DFT results

With MACE-MPA-0+D3(BJ) (machine-learned potential), we obtain for orthorhombic Au₂SiS₃ (space group Cmc2₁) (remark: doubtful: it relaxed to a cell whose proportions differ from the given one's by over 8%) a modulus of rigidity (Hill average) of 18.06 GPa, an E_VRH of 47.55 GPa and a Poisson's ratio (Voigt–Reuss–Hill average) of 0.317.

Calculations on rhombohedral Zn₂RhAl₃ (space group R3̄m) (P = 10 GPa) with PET-OMat-S (machine-learned potential) yield a modulus of rigidity (Hill average) of 47.43 GPa, an E_VRH of 128.0 GPa, an elastic tensor component C11 of 183.8 GPa, an elastic tensor component C12 of 94.19 GPa, an elastic tensor component C13 of 118.8 GPa and an elastic tensor component C33 of 287.7 GPa.

Calculations on tetragonal La₂ScAu (space group P4mm) with PET-OMat-S (machine-learned potential) yield a modulus of rigidity (Hill average) of 19.06 GPa, an E_VRH of 49.08 GPa, an elastic tensor component C11 of 68.64 GPa, an elastic tensor component C12 of 26.48 GPa, an elastic tensor component C13 of 31.49 GPa and an elastic tensor component C33 of 40.57 GPa.

Calculations on tetragonal Co₂PtCu (space group P4mm) with EAM (force field) yield a modulus of rigidity (Hill average) of 53.42 GPa, an E_VRH of 145.3 GPa, an elastic tensor component C11 of 260.8 GPa, an elastic tensor component C12 of 108.9 GPa, an elastic tensor component C13 of 155.7 GPa and an elastic tensor component C33 of 195.8 GPa.

With PET-OMat-S (machine-learned potential), we obtain for orthorhombic HfTiSi (space group Ima2) a modulus of rigidity (Hill average) of 92.68 GPa, an E_VRH of 226.6 GPa, an energy relative to the P6̄2m phase of 37.33 meV atom⁻¹, a Poisson's ratio (Voigt–Reuss–Hill average) of 0.222, an isotropic aggregate V_P of 5.644 km s⁻¹ and a transverse elastic wave velocity in the polycrystal of 3.373 km s⁻¹.

Calculations on hexagonal ZrAuPb (space group P6̄m2) with HSE06 yield a modulus of rigidity (Hill average) of 36.81 GPa, an E_VRH of 98.93 GPa, an elastic tensor component C11 of 170.7 GPa, an elastic tensor component C12 of 111.1 GPa, an elastic tensor component C13 of 67.01 GPa and an elastic tensor component C33 of 138.1 GPa.

Calculations on NbRuGe (space group P-6m2) with PET-OMAD-S (machine-learned potential) yield a modulus of rigidity (Hill average) of 75.69 GPa, an E_VRH of 202.5 GPa, an elastic tensor component C11 of 353.6 GPa, an elastic tensor component C12 of 202.4 GPa, an elastic tensor component C13 of 106.8 GPa and an elastic tensor component C33 of 343.8 GPa.

Calculations on orthorhombic Au₂CdSiSe₄ (space group Pmn2₁) with MACE-MPA-0+D3(BJ) (machine-learned potential) yield a modulus of rigidity (Hill average) of 10.82 GPa, an E_VRH of 29.41 GPa, a Poisson's ratio (Voigt–Reuss–Hill average) of 0.360, an isotropic aggregate V_P of 2.619 km s⁻¹, a transverse elastic wave velocity in the polycrystal of 1.226 km s⁻¹ and an elastic Debye temperature θ_D of 141.4 K.